DFT results

r2SCAN+SOC predicts that n-type carriers in CaAg<sub>2</sub>Te<sub>2</sub> (P-3m1, No. 164) has a Seebeck coefficient at 300 K and a carrier concentration of 1e+18 cm⁻³ of -260 μV K⁻¹, a Seebeck coefficient at 300 K and a carrier concentration of 1e+19 cm⁻³ of -100 μV K⁻¹ and a Seebeck coefficient at 300 K and a carrier concentration of 1e+20 cm⁻³ of -30 μV K⁻¹.
HSE06+SOC gives holes in Mg<sub>3</sub>TiO<sub>2</sub>(BO<sub>3</sub>)<sub>2</sub> (Pmc2<sub>1</sub>, No. 26) (remark: The holes are so heavy that they may hop rather than move in bands, which the calculation assumes) a Seebeck coefficient at 300 K and a carrier concentration of 1e+18 cm⁻³ of 788 μV K⁻¹, a Seebeck coefficient at 300 K and a carrier concentration of 1e+19 cm⁻³ of 590 μV K⁻¹, a Seebeck coefficient at 300 K and a carrier concentration of 1e+20 cm⁻³ of 393 μV K⁻¹ and a Seebeck coefficient at 300 K and a carrier concentration of 1e+21 cm⁻³ of 201 μV K⁻¹.
r2SCAN+SOC predicts that electrons in Cu2O (P21/m) (remark: The undoped crystal's own electrons and holes change the coefficient by 10 μV/K or more up to 10¹⁹ per cm³ at 300 K, up to 10¹⁹ at 600 K and up to 10²⁰ at 900 K, and the second set's often at heavier doping and lower temperature too. Those values, of which some even have their sign reversed, hang on the overlap, and on giving electrons and holes the same relaxation time. r2SCAN can close a real gap. HSE06 gives these bands a gap of 0.35 eV) has a Seebeck coefficient at 300 K and a carrier concentration of 1e+18 cm⁻³ of 1 μV K⁻¹, a Seebeck coefficient at 300 K and a carrier concentration of 1e+19 cm⁻³ of -1 μV K⁻¹ and a Seebeck coefficient at 300 K and a carrier concentration of 1e+20 cm⁻³ of -20 μV K⁻¹.
HSE06+SOC predicts that n-type carriers in Zn<sub>7</sub>P<sub>10</sub> (Fdd2, No. 43) has a Seebeck coefficient at 300 K and a carrier concentration of 1e+18 cm⁻³ of -487 μV K⁻¹, a Seebeck coefficient at 300 K and a carrier concentration of 1e+19 cm⁻³ of -296 μV K⁻¹ and a Seebeck coefficient at 300 K and a carrier concentration of 1e+20 cm⁻³ of -137 μV K⁻¹.
r2SCAN+SOC gives electrons in YIrGe2 (Immm) (remark: The undoped crystal's own electrons and holes change the coefficient by 10 μV/K or more up to 10²⁰ per cm³ at 300 K, up to 10²¹ at 600 K and up to 10²¹ at 900 K, and the second set's often at heavier doping and lower temperature too. Those values hang on the overlap, and on giving electrons and holes the same relaxation time. HSE06 gives these bands no gap) a Seebeck coefficient at 300 K and a carrier concentration of 1e+18 cm⁻³ of -5 μV K⁻¹, a Seebeck coefficient at 300 K and a carrier concentration of 1e+19 cm⁻³ of -5 μV K⁻¹, a Seebeck coefficient at 300 K and a carrier concentration of 1e+20 cm⁻³ of -5 μV K⁻¹ and a Seebeck coefficient at 300 K and a carrier concentration of 1e+21 cm⁻³ of -3 μV K⁻¹.
HSE06+SOC gives n-type carriers in Hf<sub>3</sub>O<sub>3</sub>N<sub>2</sub> (Cm, No. 8) a Seebeck coefficient at 300 K and a carrier concentration of 1e+18 cm⁻³ of -594 μV K⁻¹, a Seebeck coefficient at 300 K and a carrier concentration of 1e+19 cm⁻³ of -396 μV K⁻¹, a Seebeck coefficient at 300 K and a carrier concentration of 1e+20 cm⁻³ of -200 μV K⁻¹ and a Seebeck coefficient at 300 K and a carrier concentration of 1e+21 cm⁻³ of -40 μV K⁻¹.
r2SCAN+SOC predicts that electrons in Ba3Sc2O5Se (P4/mmm) has a Seebeck coefficient at 300 K and a carrier concentration of 1e+18 cm⁻³ of -439 μV K⁻¹, a Seebeck coefficient at 300 K and a carrier concentration of 1e+19 cm⁻³ of -246 μV K⁻¹, a Seebeck coefficient at 300 K and a carrier concentration of 1e+20 cm⁻³ of -95 μV K⁻¹ and a Seebeck coefficient at 300 K and a carrier concentration of 1e+21 cm⁻³ of -28 μV K⁻¹.
HSE06+SOC predicts that n-type carriers in Sr<sub>3</sub>Si<sub>2</sub>P<sub>4</sub> (C2/c, No. 15) has a Seebeck coefficient at 300 K and a carrier concentration of 1e+20 cm⁻³ of -87 μV K⁻¹ and a Seebeck coefficient at 300 K and a carrier concentration of 1e+21 cm⁻³ of -36 μV K⁻¹.
r2SCAN+SOC gives holes in Ga<sub>8</sub>BiAs<sub>7</sub> (F-43m, No. 216) (remark: The undoped crystal's own electrons and holes change the coefficient by 10 μV/K or more up to 10¹⁹ per cm³ at 300 K, up to 10¹⁹ at 600 K and up to 10²⁰ at 900 K, and the second set's often at heavier doping and lower temperature too. Those values, of which some even have their sign reversed, hang on the gap, and on giving electrons and holes the same relaxation time. r2SCAN can close a real gap) a Seebeck coefficient at 300 K and a carrier concentration of 1e+18 cm⁻³ of 11 μV K⁻¹, a Seebeck coefficient at 300 K and a carrier concentration of 1e+19 cm⁻³ of 188 μV K⁻¹, a Seebeck coefficient at 300 K and a carrier concentration of 1e+20 cm⁻³ of 77 μV K⁻¹ and a Seebeck coefficient at 300 K and a carrier concentration of 1e+21 cm⁻³ of 27 μV K⁻¹.
HSE06 gives n-type carriers in HoAgSn (P6<sub>3</sub>mc, No. 186) a Seebeck coefficient at 300 K and a carrier concentration of 1e+18 cm⁻³ of -10 μV K⁻¹, a Seebeck coefficient at 300 K and a carrier concentration of 1e+19 cm⁻³ of -11 μV K⁻¹, a Seebeck coefficient at 300 K and a carrier concentration of 1e+20 cm⁻³ of -11 μV K⁻¹ and a Seebeck coefficient at 300 K and a carrier concentration of 1e+21 cm⁻³ of -12 μV K⁻¹.
HSE06+SOC gives holes in n = 2 Ruddlesden–Popper Ba<sub>3</sub>Hf<sub>2</sub>S<sub>7</sub> a Seebeck coefficient at 300 K and a carrier concentration of 1e+18 cm⁻³ of 556 μV K⁻¹, a Seebeck coefficient at 300 K and a carrier concentration of 1e+19 cm⁻³ of 359 μV K⁻¹, a Seebeck coefficient at 300 K and a carrier concentration of 1e+20 cm⁻³ of 177 μV K⁻¹ and a Seebeck coefficient at 300 K and a carrier concentration of 1e+21 cm⁻³ of 95 μV K⁻¹.
HSE06+SOC predicts that n-type carriers in Ba<sub>4</sub>SrAu<sub>2</sub>O<sub>8</sub> (I4/mmm, No. 139) has a Seebeck coefficient at 300 K and a carrier concentration of 1e+18 cm⁻³ of -471 μV K⁻¹, a Seebeck coefficient at 300 K and a carrier concentration of 1e+19 cm⁻³ of -276 μV K⁻¹, a Seebeck coefficient at 300 K and a carrier concentration of 1e+20 cm⁻³ of -110 μV K⁻¹ and a Seebeck coefficient at 300 K and a carrier concentration of 1e+21 cm⁻³ of -34 μV K⁻¹.